Simulation summary

- ZrGa2Al in I-4m2: r2SCAN meta-GGA unit cell volume 138.1 Å³, number of formula units Z 2
- indium gallium aluminum antimonide (InGa2AlSb4) in P3m1, trigonal: HSE06 hybrid DFT unit-cell volume (8 atoms) 244.1 Å³
- barium tin oxide (BaSn3O4) in Cm, monoclinic: vdW-DF-cx unit cell volume 287.1 Å³, number of formula units Z 2, volume per atom 17.94 Å³
- orthorhombic WP: DFT-LDA unit cell volume (8 atoms) 112.9 Å³, volume per atom 14.11 Å³
- Ga2Al4CrV4SiO24 in P1, triclinic: r2SCAN meta-GGA conventional cell volume (36 atoms) 424.4 Å³
- rock-salt BaO in Fm-3m, cubic: r²SCAN+rVV10 conventional cell volume 168.0 Å³, number of atoms in the cell 8
- β-NaFeO2-type MgSiN2: HSE06 hybrid DFT cell volume V 169.1 Å³, number of formula units Z 4
- rock-salt CsF: DFT (PBEsol) unit cell volume (8 atoms) 210.0 Å³
- L12 NbIr3: DFT (PBEsol) volume of the unit cell (4 atoms) 58.43 Å³
- YB3O6 in C2/c, monoclinic: r²SCAN+rVV10 cell volume (40 atoms) 378.8 Å³
- niobium vanadium carbide (NbVC2) in I41/amd, tetragonal: r2SCAN meta-GGA cell volume V (Z = 4) 164.2 Å³, volume per atom 10.26 Å³
- cadmium mercury telluride (Cd2HgTe3) in Cmc21, orthorhombic: r2SCAN meta-GGA volume of the unit cell (24 atoms) 849.2 Å³